Formula & Space group & Functional & Remark & Result \\
\hline
Y3MnAl3Si2 & P-62m & r2SCAN meta-GGA & - & unit-cell volume 173.7 Å³; number of atoms in the cell 9 \\
rhombohedral AuCoRh$_{2}$Mg$_{4}$ & #166 & r2SCAN meta-GGA & - & unit-cell volume (hexagonal axes) 364.2 Å³; number of formula units Z 3 \\
tetragonal In$_{2}$NiIr$_{2}$CrTi$_{2}$ & #115 & r2SCAN meta-GGA & doubtful & unit-cell volume (Z = 1) 124.3 Å³ \\
hexagonal Bi$_{2}$FeTa$_{6}$ & #189 & r2SCAN-L & - & unit-cell volume 170.1 Å³; number of atoms in the cell 9 \\
zincblende magnesium selenide & - & DFT-LDA & - & unit-cell volume (Z = 4) 203.3 Å³; volume per atom 25.41 Å³ \\
orthorhombic SbSBr (antimony sulfide bromide) & #62 & DFT (PBE) & - & unit-cell volume (Z = 4) 372.6 Å³ \\
orthorhombic Au$_{3}$AgCa$_{4}$P$_{4}$ & #44 & HSE06 hybrid DFT & - & unit-cell volume 501.8 Å³; number of atoms in the cell 24 \\
Hf5TiN6 & P2/m & vdW-DF-cx & - & unit-cell volume 134.9 Å³; number of formula units Z 1 \\
orthorhombic Rb$_{2}$CrCl$_{5}$·H$_{2}$O & #62 & r2SCAN+U & - & unit-cell volume (44 atoms) 987.8 Å³; volume per atom 22.45 Å³ \\
α-Cs3Sb2Cl9 & P321 & HSEsol & - & unit-cell volume 461.9 Å³; number of formula units Z 1; volume per atom 32.99 Å³ \\
cubic Mg$_{2}$Ca & #227 & r2SCAN meta-GGA & - & unit-cell volume 679.2 Å³; number of atoms in the cell 24; volume per atom 28.30 Å³ \\
KHI2 & I4/mcm & r2SCANh & - & unit-cell volume (16 atoms) 558.9 Å³ \\
YPdAs & F-43m & PET-OMAD-S+D3(BJ) (machine-learned potential) & - & unit-cell volume (12 atoms) 241.0 Å³ \\
hexagonal AgKSe & #194 & HSE06 hybrid DFT & - & unit-cell volume 168.0 Å³; number of formula units Z 2 \\
rhombohedral WMnLi$_{2}$O$_{6}$ & #146 & r2SCAN+U & - & unit-cell volume (hexagonal axes, 30 atoms) 283.5 Å³; volume per atom 9.450 Å³ \\
tetragonal AlPdRh$_{2}$ & #123 & HISS & - & unit-cell volume (Z = 1) 54.70 Å³ \\
orthorhombic Mo$_{2}$U & #63 & r2SCAN meta-GGA & - & unit-cell volume (Z = 8) 439.9 Å³ \\
orthorhombic TiCs$_{2}$Se$_{3}$ & #63 & DFT (PBEsol) & - & unit-cell volume (Z = 4) 808.0 Å³ \\
monoclinic PdSO$_{4}$ (palladous sulfate) & #15 & r2SCAN meta-GGA & - & unit-cell volume (Z = 4) 341.0 Å³ \\
cubic ZnLa & #221 & PET-OMat-S (machine-learned potential) & - & unit-cell volume 53.13 Å³; number of formula units Z 1; volume per atom 26.56 Å³ \\
EuLaPd2Sb2 & P-3m1 & HISS & - & unit-cell volume (6 atoms) 156.3 Å³; volume per atom 26.04 Å³ \\
tetragonal Zn$_{2}$Pt$_{2}$La & #123 & vdW-DF3-opt2 & - & unit-cell volume 97.23 Å³; number of formula units Z 1 \\
In3GaTe4 & P3m1 & PET-OMat-S+D3(BJ) (machine-learned potential) & - & unit-cell volume 270.5 Å³; number of formula units Z 1; volume per atom 33.81 Å³ \\
trigonal In$_{5}$GaN$_{6}$ & #156 & DFT (PBEsol) & - & unit-cell volume (Z = 1) 177.8 Å³ \\
GdIBr & P63mc & r2SCAN+rVV10 & - & unit-cell volume 198.3 Å³; number of formula units Z 2; volume per atom 33.05 Å³ \\
orthorhombic Sn$_{2}$Al$_{2}$PdIrY$_{3}$ & #38 & r2SCAN meta-GGA & - & unit-cell volume 391.1 Å³; number of formula units Z 2; volume per atom 21.73 Å³ \\
monoclinic PbC$_{2}$Si$_{5}$ & #8 & r2SCAN meta-GGA & - & unit-cell volume (Z = 2) 258.3 Å³ \\
tetragonal CeO$_{2}$ (cerium(IV) oxide) & #141 & CHGNet 0.3.0 (machine-learned potential) & - & unit-cell volume (12 atoms) 218.3 Å³; volume per atom 18.19 Å³ \\
Ra2SiO4 & Pnma & r2SCAN meta-GGA & - & unit-cell volume 480.8 Å³; number of formula units Z 4; volume per atom 17.17 Å³ \\
monoclinic SrGe$_{3}$Te$_{4}$ & #6 & r2SCAN-L & - & unit-cell volume 246.1 Å³; number of atoms in the cell 8 \\
Gd3CuSiS7 & P63 & PBE+U & - & unit-cell volume 499.0 Å³; number of formula units Z 2 \\
cubic CoTi$_{7}$ & #200 & mBEEF & - & unit-cell volume (Z = 1) 126.0 Å³ \\